C6H7Cl2N in No. 2
functional: r2SCAN+rVV10
⟨V_Bader⟩(C): 9.8 Å^3
⟨V_Bader⟩(H): 4.9 Å^3
⟨V_Bader⟩(N): 12.8 Å^3
⟨V_Bader⟩(Cl): 30.6 Å^3

SrAuSn in C2/m
functional: r²SCAN
⟨V_Bader⟩(Sr): 19.6 Å^3
⟨V_Bader⟩(Au): 30.6 Å^3
⟨V_Bader⟩(Sn): 29.6 Å^3

Y4Rh3Ag in No. 123
functional: r²SCAN
⟨V_Bader⟩(Y): 15.2 Å^3
⟨V_Bader⟩(Rh): 26.2 Å^3
⟨V_Bader⟩(Ag): 28.0 Å^3

Mg4RuIrSi2 in No. 187
functional: r²SCAN
⟨V_Bader⟩(Mg): 6.4 Å^3
⟨V_Bader⟩(Ru): 34.7 Å^3
⟨V_Bader⟩(Ir): 36.9 Å^3
⟨V_Bader⟩(Si): 18.5 Å^3

TaNb3Mo in No. 2
functional: r²SCAN
⟨V_Bader⟩(Ta): 18.3 Å^3
⟨V_Bader⟩(Nb): 16.8 Å^3
⟨V_Bader⟩(Mo): 18.7 Å^3

Y6NiRu5 in No. 71
functional: r²SCAN
⟨V_Bader⟩(Y): 14.5 Å^3
⟨V_Bader⟩(Ni): 21.1 Å^3
⟨V_Bader⟩(Ru): 25.1 Å^3

Zr5CSb3 in No. 193
functional: r²SCAN
⟨V_Bader⟩(Zr): 15.4 Å^3
⟨V_Bader⟩(C): 14.2 Å^3
⟨V_Bader⟩(Sb): 29.4 Å^3

Ag2GaAl2 in No. 166
functional: r²SCAN
⟨V_Bader⟩(Ag): 19.2 Å^3
⟨V_Bader⟩(Ga): 20.0 Å^3
⟨V_Bader⟩(Al): 12.4 Å^3

Ca2CuSi in No. 11
functional: r²SCAN
⟨V_Bader⟩(Ca): 16.1 Å^3
⟨V_Bader⟩(Cu): 29.0 Å^3
⟨V_Bader⟩(Si): 35.7 Å^3

Ag3TeSe2 in P21/m
functional: r2SCAN+rVV10
⟨V_Bader⟩(Ag): 20.4 Å^3
⟨V_Bader⟩(Te): 30.9 Å^3
⟨V_Bader⟩(Se): 26.8 Å^3

CaPt4In in No. 216
functional: r²SCAN
⟨V_Bader⟩(Ca): 12.2 Å^3
⟨V_Bader⟩(Pt): 19.7 Å^3
⟨V_Bader⟩(In): 18.4 Å^3

Y6AuS5 in No. 12
functional: r²SCAN
⟨V_Bader⟩(Y): 15.3 Å^3
⟨V_Bader⟩(Au): 34.8 Å^3
⟨V_Bader⟩(S): 27.5 Å^3

SrAu2Al4 in No. 62
functional: r²SCAN
⟨V_Bader⟩(Sr): 19.4 Å^3
⟨V_Bader⟩(Au): 36.6 Å^3
⟨V_Bader⟩(Al): 11.8 Å^3

NbOICl2 in C2
functional: r2SCAN+rVV10
⟨V_Bader⟩(Nb): 11.0 Å^3
⟨V_Bader⟩(O): 14.8 Å^3
⟨V_Bader⟩(I): 43.1 Å^3
⟨V_Bader⟩(Cl): 29.8 Å^3

Na2BaNpF8 in No. 119
functional: r2SCAN+U
⟨V_Bader⟩(Na): 9.0 Å^3
⟨V_Bader⟩(Ba): 22.9 Å^3
⟨V_Bader⟩(Np): 15.7 Å^3
⟨V_Bader⟩(F): 15.7 Å^3

TlUSe3 in C2/m
functional: r2SCAN+rVV10
⟨V_Bader⟩(Tl): 32.2 Å^3
⟨V_Bader⟩(U): 19.9 Å^3
⟨V_Bader⟩(Se): 34.4 Å^3